Ge2 Nb2 Ti1 (P4/mbm, #127) by r2SCAN => magnetic moment per atom 0.00 μB per atom
Li2 Pt1 Sn1 (F-43m, #216) by PBEsol => magnetic moment per atom 0.00 μB per atom
hydronium nitrate (R3, #146) by r2SCAN+D4 => magnetic moment per atom 0.00 μB per atom
orthorhombic dicalcium silicide (Pnma, #62) by r2SCAN => magnetic moment per atom 0.00 μB per atom
SrMgZnTe (F-43m) by r2SCAN+rVV10 (remark: the magnetic order is undecided) => magnetic moment per atom 0.13 μB per atom
wurtzite aluminium phosphide (P63mc, #186) by r2SCAN => magnetic moment per atom 0.00 μB per atom
C1 Ge3 La5 (P63/mcm, #193) by PBEsol => magnetic moment per atom 0.00 μB per atom
Ni2RuAl2 (I4/mmm) by r2SCAN => magnetic moment per atom 0.17 μB per atom
Cl1 F3 Tc1 (P-4n2, #118) by r2SCAN => magnetic moment per atom 0.00 μB per atom
NbReSi (P-62m) by r2SCAN => magnetic moment per atom 0.00 μB per atom
sellaite (magnesium fluoride) by r2SCAN => magnetic moment per atom 0.00 μB per atom
Ca2 H6 Ni1 Rh1 (Fm-3m, #225) by PBEsol => magnetic moment per atom 0.00 μB per atom
F1 Se1 Sr1 (Cmce, #64) by vdW-DF3-opt2 => magnetic moment per atom 0.00 μB per atom
H1 Li2 Pd1 Rh1 (P4/nmm, #129) by r2SCAN => magnetic moment per atom 0.00 μB per atom
copper manganite (P2/m, #10) by r2SCAN+rVV10 (remark: the magnetic order is undecided) => magnetic moment per atom 1.00 μB per atom
Cs2 I4 O2 U1 (C2/m, #12) by r2SCAN => magnetic moment per atom 0.00 μB per atom
O4 V1 W1 (Cmmm, #65) by PBE => magnetic moment per atom 0.36 μB per atom
ordered AlSe0.5S0.5 (R3m, #160) by optB88-vdW => magnetic moment per atom 0.00 μB per atom
Hf3TiO8 (I-42m) by r2SCANh => magnetic moment per atom 0.00 μB per atom
Cs1 F3 Ga1 (P-3m1, #164) by r2SCAN => magnetic moment per atom 0.00 μB per atom
Cl3 O1 P1 (Pnma, #62) by r2SCAN+D4 => magnetic moment per atom 0.00 μB per atom
O4 Sn1 Ti1 (I-4m2, #119) by r2SCAN => magnetic moment per atom 0.00 μB per atom
SrSnSe2 (P21/m) by r2SCAN+rVV10 => magnetic moment per atom 0.00 μB per atom
NaTlGa2Se4 (I422) by r2SCAN+rVV10 => magnetic moment per atom 0.00 μB per atom